Computed values

## ordered Mg0.5Zn0.5Sc2O4 in R3m
PBEsol results
ΔH_f: -3.15 eV per atom

## Zr2AuAl2 in P4/mbm, Pt at the Au position, 1 in 8
PBEsol results
substitution energy E_sub: -0.94 eV